tetragonal Ac1 Os1 Ru1 Si2 in I-4m2 / r2SCAN / Si-site V_zz: 3.28 ×10²¹ V/m² / EFG asymmetry parameter η at the Si site: 0.30
cubic Al6 Ge1 W1 in Pm-3 / r2SCAN / distance between nearest aluminum atoms: 2.44 Å / NN W–Al separation: 2.78 Å / NN Al–Ge separation: 2.81 Å
BaCu2AsP in I4mm, on the lattice of BaRh2AsP / SOGGA / density of states within about 0.2 eV of the Fermi energy: 0.497 states/eV per atom
orthorhombic Cd1 O6 Pd1 Pt2 in Cmmm / r2SCAN / volume per atom: 11.7 Å^3/atom